{"compound": "LaY2Fe8Ni", "space_group": "R3m", "method": "PBEsol", "remark": "another spin order may be lower", "magnetic moment [μB per formula unit]": 15.20}
{"compound": "LaRh2O6", "space_group": "P-31m, trigonal", "method": "SOGGA", "remark": "other calculations of this phase find no net moment", "magnetic moment [μB per formula unit]": 2.52}
{"compound": "WCo2Pt", "space_group": "I-4m2, tetragonal", "method": "PBEsol+SOC", "magnetic moment [μB per formula unit]": 1.43}
{"compound": "CuFeMnO4", "space_group": "Cmcm, orthorhombic", "method": "r2SCAN", "remark": "another spin order may be lower", "magnetic moment [μB per formula unit]": 2.00}